NaCdAlF6 [No. 62], calculated at 300 K by r²SCAN → lattice heat conductivity 2.1 W/m·K, phonon thermal conductivity of the isotopically pure crystal 2.1 W/m·K, phonon thermal conductivity for a grain size of 100 nm 1.7 W/m·K, thermal diffusivity due to phonons 0.75 mm²/s, volumetric heat capacity at constant volume 2.75 MJ/(m³ K), specific-heat-weighted anharmonic phonon linewidth in percent of frequency 5.1
Cu3PSe2S2 [Pmn21], at 300 K by r²SCAN → κL along a 2.7 W/m·K, lattice thermal conductivity along the b axis 2.2 W/m·K, lattice thermal conductivity along [001] 3.0 W/m·K